DFT results

r2SCAN+D3(BJ)-ATM predicts that the point defect Cl_Se in YScSe₂ (R3̄m, #166) (site fraction 1/14) (remark: doubtful) has an energy of substitution of 1.06 eV.
PET-OMat-S (machine-learned potential) predicts that Br substituting for S (4-fold site) in BaCo2S3 (Cmcm) (1 in 12) (remark: doubtful: it relaxed to a cell whose proportions differ from the given one's by over 8%) has an energy of substitution of 1.16 eV.
rev-vdW-DF2 gives Al substituting for Cd in Ba2Cd (I4/mmm) (1 in 9) (remark: doubtful: it includes the strain energy of another functional's geometry) an energy of substitution of 0.35 eV.
HSE06 gives the point defect La_Lu (7-fold site) in Lu₃TaO₇ (C222₁, #20) (site fraction 1/12) an energy of substitution of 0.45 eV.
rVV10 predicts that the point defect C_Se (site 1 of 3) in HfSe₃ (P2₁/m, #11) (site fraction 1/24) has an energy of substitution of 3.41 eV.
HSE06 gives the point defect Ga_Cd (site 2 of 2) in CdZnO₂ (P2, #3) (site fraction 1/6) (remark: doubtful: it includes the strain energy of another functional's geometry) an energy of substitution of -1.33 eV.
r2SCAN+D3(BJ)-ATM gives the point defect Y_Ti in corundum-type Ti₂O₃ (site fraction 1/16) an energy of substitution of -0.58 eV.
PBEsol predicts that the point defect Cd_In (site 1 of 2) in CsInBr₃ (R3̄, #148) (site fraction 1/6) has an energy of substitution of 0.07 eV.
r2SCAN gives Bi substituting for Te (6-fold site) in CsYZnTe3 (Cmcm) (1 in 18) an energy of substitution of 2.47 eV.
HSE06 gives the point defect Pb_Cu in LaCuO₃ (R3̄c, #167) (site fraction 1/8) (remark: doubtful: the cells may differ in a second way, such as a distortion that only some of them made, so their differences needn't come from the stated change) an energy of substitution of -2.36 eV.
LDA predicts that Ga substituting for Zn (site 1 of 3) in CdZn5Se6 (C222) (1 in 10) (remark: doubtful: it includes the strain energy of another functional's geometry) has an energy of substitution of 1.15 eV.
r2SCAN gives the point defect In_Cd (site 2 of 3) in MgCdS₂ (P3m1, #156) (site fraction 1/9) an energy of substitution of 1.26 eV.